Pnma MoO3(100) on Fd-3m ZnGa2O4(100) | r2SCAN+rVV10 with HSE06 band edges | valence band lineup (MoO3 measured from ZnGa2O4): -0.16 eV | conduction band lineup (MoO3 measured from ZnGa2O4): -1.38 eV
Mn3Y2Ge5 (#72) | r2SCAN | minimum Mn–Ge interatomic distance: 2.39 Å | minimum Y–Ge interatomic distance: 2.97 Å
alpha-MnAs (P63/mmc), (0001) surface, ending in half a plane of Mn over As | r2SCAN | work function φ: 3.61 eV
anti-K2NiF4-type Sr4P2O | a fit to the RPA's screening (on r2SCAN's bands) | inverse range of the dielectric screening: 1.21 Å⁻¹
Li12Na3CsGe4O16 (#87) | r2SCAN (remark: without LO-TO splitting) | maximum zone-center phonon frequency (no LO-TO splitting): 784 cm-1
LaTiPt2Zn (I-4m2) | SevenNet-l3i5 (machine-learned potential) | average volume per atom: 20.0 A^3/atom
Ag2CaSiSe4 (#23), silver vacancy | DD-RSH-CAM | acceptor level (0/−1) above Ev: 0.02 eV | acceptor level (0/−1) below Ec: 1.21 eV
GaZn2RbS4 (#15) | r2SCAN | average volume per atom: 23.1 A^3/atom